{"formula": "TiCaN2", "sg": "#141", "xc": "r2SCAN", "volume of the conventional unit cell [Å³]": 186.9, "number of formula units Z": 4}
{"formula": "Nb4CN3", "sg": "#156", "xc": "r2SCAN", "volume of the conventional unit cell (Z = 1) [Å³]": 108.9}
{"formula": "Sn2RbTlI6", "sg": "#123", "xc": "PBE", "volume of the conventional unit cell [Å³]": 489.0, "number of formula units Z": 1}
{"formula": "hexagonal close-packed Nb", "xc": "LDA", "volume of the conventional unit cell (2 atoms) [Å³]": 35.23, "volume per atom [Å³]": 17.61}
{"formula": "Cu3Ni2Y", "sg": "#191", "xc": "r2SCAN", "volume of the conventional unit cell (6 atoms) [Å³]": 83.28}
{"formula": "Zn3BeS2Se2", "sg": "#38", "xc": "PET-OMAD-S (machine-learned potential)", "volume of the conventional unit cell [Å³]": 309.9, "number of formula units Z": 2}
{"formula": "AlInBeTe4", "sg": "#82", "xc": "r2SCAN", "volume of the conventional unit cell [Å³]": 431.6, "number of formula units Z": 2}
{"formula": "V5GeSi2", "sg": "#140", "xc": "r2SCAN", "volume of the conventional unit cell (Z = 4) [Å³]": 424.0}
{"formula": "Sn2Co", "sg": "#225", "xc": "HSE06", "volume of the conventional unit cell (Z = 4) [Å³]": 226.5}
{"formula": "Pb8S3Se4Te", "sg": "#123", "xc": "LDA", "volume of the conventional unit cell [Å³]": 443.5, "number of formula units Z": 1}
{"formula": "CaFrBr3", "sg": "#221", "xc": "HSEsol", "volume of the conventional unit cell [Å³]": 182.0, "number of atoms in the cell": 5}
{"formula": "Al4GaAsSb4", "sg": "#160", "xc": "r2SCAN", "volume of the conventional unit cell (hexagonal axes) [Å³]": 846.6, "number of atoms in the cell": 30}
{"formula": "Ba2Rb5O", "sg": "#119", "xc": "r2SCAN+rVV10", "volume of the conventional unit cell [Å³]": 1111, "number of atoms in the cell": 16}
{"formula": "Sn2HfS5Se", "sg": "#8", "xc": "rev-vdW-DF2", "volume of the conventional unit cell [Å³]": 421.4, "number of atoms in the cell": 18}
{"formula": "GaAg2LaS4", "sg": "#82", "xc": "MACE-MPA-0 (machine-learned potential)", "volume of the conventional unit cell [Å³]": 410.0, "number of atoms in the cell": 16}
{"formula": "InAs", "sg": "P-6m2", "xc": "r2SCAN", "volume of the conventional unit cell (Z = 1) [Å³]": 45.12}